Calculations on PuScO₄ (R3̄m) with r2SCAN+U yield an energy above hull (E_hull) of 57 meV per atom and a crystal density of 8.39 g cm⁻³.

With r2SCAN+rVV10, we obtain for ScBaSe₃ (C2/m) an electron DOS mass mde of 1.5 m_e, a conduction band effective density of states Nc at 300 K of 4.6e+19 cm^-3, a gap to the next-higher conduction band of 0.05 eV, an effective mass of holes of 1.1 m_e, a valence-band density-of-states effective mass of 2.4 m_e and an effective valence band density of states (300 K) of 9.2e+19 cm^-3.

With r2SCAN+rVV10 with HSE06 band edges, we obtain for substitutional Ni on the Ge site (Ni_Ge) in Ag₂GeTe₂S (Cmc2₁) (remark: further charges may be stable) a zero-phonon line (ZPL) for hole capture at q = -2 of 0.49 eV, a Franck–Condon shift for hole capture at charge -2 of 0.04 eV, a luminescence peak if a centre of charge -2 captures a hole radiatively of 0.44 eV and a free-to-bound emission linewidth at 300 K (hole capture in charge state -2) of 0.11 eV.

Calculations on Y on the Ga site (Y_Ga) in orthorhombic perovskite GaYO₃ (in the growth that favours it most) with r2SCAN with HSE06 band edges yield a defect formation energy ΔHD,q (q = +2, EF = EV) of 1.51 eV, a defect formation energy ΔHD,q (q = +1, EF = EV) of 0.73 eV and a defect formation energy ΔHD,q (q = 0, EF = EV) of 1.54 eV.